Computed values

compound; symmetry; method; result
C13H9ClO2; P-1; r2SCAN+rVV10; "11 component of the elastic stiffness tensor in Voigt notation 18.0 GPa; 12 component of the elastic stiffness tensor in Voigt notation 5.8 GPa; 13 component of the elastic stiffness tensor in Voigt notation 9.0 GPa; 22 component of the elastic stiffness tensor in Voigt notation 26.5 GPa; 23 component of the elastic stiffness tensor in Voigt notation 10.2 GPa; 33 component of the elastic stiffness tensor in Voigt notation 15.0 GPa"
monoclinic CaLaNiFeO6; Pc, #7; r2SCAN+U; 46 component of the elastic stiffness tensor in Voigt notation 1.4 GPa